First-principles data

* Co2HfCSi [Cmcm], neutral interstitial oxygen, 30-atom supercell, referenced to the pure elements: DFT-HSE06 (remark: doubtful: it includes the strain energy of another functional's geometry) E_f 0.5 eV
* Sr4Ag3Al [Pmm2]: DFT-r2SCAN imaginary part of the interband dielectric function at 3 eV 4.5, imaginary part of the interband dielectric function at 5 eV 3.1
* Al2GeS [I-42d], -1% biaxial strain parallel to (110): SG4 calculated band gap 0.9 eV
* PbS(100) with an InGaO3(11-20) overlayer: r²SCAN+rVV10 with HSE06 band edges valence band lineup (InGaO3 measured from PbS) -2.43 eV
* Sc3InN(100) deposited on AlB2-type YSi2(10-10): r²SCAN+rVV10 work of separation W_sep 2.56 J/m², shortest interatomic distance across the interface 1.88 Å, work function of Sc3InN minus that of YSi2 -1.18 eV
* Li3IrF7 [Cm]: DFT-r2SCAN depth of the other spin channel's band edge below the valence band maximum 0.31 eV, opposite-spin CBM relative to the overall CBM 2.67 eV
* TiNb2Al [P4/mmm]: DFT-r2SCAN (remark: elastically unstable) volumetric mass density 6.32 g/cm³
* CrRh6Au [P4/mmm]: DFT-r2SCAN volume 14 Å3/atom
* Ba2GaSe3 [Pma2]: DFT-r2SCAN volume 36 Å3/atom
* amorphous Ta-Ti-La-O (cation ratio Ta:Ti:La = 50:30:20): r²SCAN+rVV10 (remark: a learned potential made the glass) harmonic phonon specific heat at 500 K 0.417 kJ/(kg K), harmonic phonon specific heat at 600 K 0.432 kJ/(kg K)
* MgGa [I41/a]: DFT-r2SCAN R(450 nm) 76 %, R(550 nm) 75 %, R(633 nm) 72 %, R(650 nm) 72 %
* Mg5Ag4Zn2 [P-1]: DFT-r2SCAN Re(ε) at 633 nm -12, imaginary part of the relative permittivity at 633 nm 28
* Nb3B2 [P4/mbm]: DFT-PBEsol calculated band gap 0.0 eV [lab value: band gap = 0 eV (metallic, no gap)]
* Na2MgGeS4 [I-4]: r²SCAN shifted to the HSE06 gap refractive index perpendicular to the c axis at 589 nm 2.10, refractive index n_c at 589 nm 2.06
* KAsTeS [Cc]: DFT-HSE06 calculated band gap 1.1 eV
* PdPtSi2 [Pmc21]: AM05 volume 15 Å3/atom
* LaYCuZn [F-43m]: DFT (LDA) average DOS within approximately ±0.2 eV of the Fermi level 0.996 states/eV per atom, mean Fermi speed 3.279 10⁵ m/s
* C7H11N3O3 [P-1]: r²SCAN+rVV10 CBM effective mass 4.50 m₀
* P63/mmc PdTe(10-10) on Ia-3 Sc2O3(110): r²SCAN+rVV10 (remark: this method failed a lab check: work of separation) work of separation W_sep 0.46 J/m²
* Sr3Ni4Ge4 [Immm], (100) surface, ending in Sr3Ni4Ge4 over Sr3Ni4Ge4: DFT-r2SCAN workfunction 3.4 eV
* fluorite CdF2 [Fm-3m]: HSE06+BSE E_B of the lowest-lying direct exciton 0.913 eV, refractive index at 589 nm including excitonic effects 1.662 [lab value: refractive index = 1.56 (C1 (fluorite), at 589 nm)]
* Mg2In6Sn [P-1]: DFT-r2SCAN bulk modulus B_0 44 GPa
* hexagonal MgB2: DFT-r2SCAN lowest zone-center optical phonon frequency (negative if imaginary) 340.8 cm-1
* AlInN2(010) [wurtzite (10-10)] deposited on HfS2(0001): r²SCAN+rVV10 work of separation W_sep 0.551 J/m², shortest interatomic distance across the interface 2.72 Å, interface dipole -0.139 eV